Simulation summary

Q: What does r2SCAN+rVV10 with HSE06 band edges give for P63/mmc WSe2(0001) on P63mc PbI2(0001) [4H polytype]?
A: The valence offset (film less substrate) is 1.18 eV and the conduction offset (film less substrate) is 0.396 eV.

Q: What does r2SCAN+rVV10 with HSE06 band edges give for a CdSe(10-10) (P6_3mc)/LaCuO2(01-12) (R-3m) stack?
A: The valence offset (film less substrate) is 0.28 eV and the conduction offset (film less substrate) is -2.08 eV.